{"formula": "Sn₃Y", "case": "(111)-oriented film, with a thickness of about 11 Å", "xc": "rev-vdW-DF2", "computed band gap [eV]": 0.0}
{"formula": "SiTeCl", "sg": "C2/m", "xc": "hybrid DFT (HSE06)", "computed band gap [eV]": 2.2}
{"formula": "K2Zn4Mn2Si4O15", "sg": "Imm2", "xc": "r²SCAN+U", "computed band gap [eV]": 2.1}
{"formula": "YTl₅F₈", "sg": "I-4", "xc": "hybrid DFT (HSE06)", "computed band gap [eV]": 4.0}
{"formula": "PdAg", "sg": "Pmmn", "xc": "AM05", "computed band gap [eV]": 0.0}
{"formula": "Rb₄F₃Br", "sg": "Pmmm", "xc": "vdW-DF-cx", "computed band gap [eV]": 4.7}
{"formula": "PdPt₂", "sg": "I4/mmm", "xc": "hybrid DFT (HSE06)", "computed band gap [eV]": 0.0}
{"formula": "MnCrVSe4", "sg": "Cm", "xc": "hybrid DFT (HSE06)", "computed band gap [eV]": 0.0}
{"formula": "In₂Fe₃Si₃", "sg": "P-1", "xc": "PBE0", "computed band gap [eV]": 1.5}
{"formula": "ErRb₃F₆", "sg": "Fm-3m", "xc": "hybrid DFT (HSE06)", "remark": "4f levels left out", "computed band gap [eV]": 7.9}
{"formula": "WO3", "sg": "P4/nmm", "xc": "hybrid DFT (HSE06)", "computed band gap [eV]": 1.7, "measured": "WO3 (phase not stated): band gap = 2.8 eV (indirect, approximate)"}
{"formula": "RuSnTe", "sg": "P2₁/c", "xc": "hybrid DFT (HSE06)", "computed band gap [eV]": 0.6}
{"formula": "Y₂Br₅", "sg": "P2₁/m", "xc": "hybrid DFT (HSE06)", "computed band gap [eV]": 1.0}
{"formula": "GeSi₅", "sg": "Pmn2₁", "case": "(010) slab, 11.6-Å-thick slab passivated with hydrogen", "xc": "HSEsol", "computed band gap [eV]": 1.5}
{"formula": "FeV(PO4)2", "sg": "P1", "xc": "r²SCAN+U", "computed band gap [eV]": 0.5}
{"formula": "Y3AgSnS7", "sg": "P63", "xc": "hybrid DFT (HSE06)", "computed band gap [eV]": 2.5}
{"formula": "Cd3ZnSe4", "sg": "P-43m", "xc": "DD-RSH-CAM with spin-orbit coupling", "computed band gap [eV]": 2.1}
{"formula": "BiIn₄Sb₃", "sg": "I4mm", "case": "pressure: 2 GPa", "xc": "hybrid DFT (HSE06)", "computed band gap [eV]": 0.0}
{"formula": "Ru₃Ta", "case": "(0001)-oriented film, thickness ~9 Å, Al replacing the outermost Ru atoms", "xc": "hybrid DFT (HSE06)", "computed band gap [eV]": 0.0}
{"formula": "Nb2Rh3Zn", "sg": "P4/mmm", "case": "(110) surface, 6.1 Å film", "xc": "HISS", "computed band gap [eV]": 0.0}
{"formula": "In2TeS", "sg": "Ima2", "xc": "hybrid DFT (HSE06)", "computed band gap [eV]": 0.4}
{"formula": "Rh₂USi₂", "sg": "Fmmm", "case": "under biaxial strain of +2.25% in the (110) plane, other dimensions fixed", "xc": "DFT (r2SCAN)", "computed band gap [eV]": 0.0}
{"formula": "NpSrF₆", "sg": "Fm-3m", "xc": "hybrid DFT (HSE06)", "computed band gap [eV]": 4.2}
{"formula": "AlGaNP", "sg": "P-4m2", "xc": "hybrid DFT (HSE06)", "remark": "doubtful", "computed band gap [eV]": 0.3}